crystal & space group & theory & result \\
\hline
monoclinic Al$_3$In$_2$NAs$_4$ & Cm, #8 & r2SCAN & volume of the conventional unit cell (20 atoms) 440.6 Å³ \\
monoclinic TaAs$_2$ & C2/m, #12 & PET-OMat-S (machine-learned potential) & volume of the unit cell (12 atoms) 220.5 Å³; volume per atom 18.37 Å³ \\
AuAlSiO4 & R3c & r2SCAN & cell volume (hexagonal axes, Z = 18) 2262 Å³; volume per atom 17.95 Å³ \\
trigonal ZnHgCdSe$_3$ & P3m1, #156 & Stillinger-Weber (force field) & volume of the unit cell (Z = 1) 156.2 Å³ \\